With r²SCAN, we obtain for N3 O1 U4 (Pm-3m) a first-step iron uptake by weight of starting material of 23.5 %.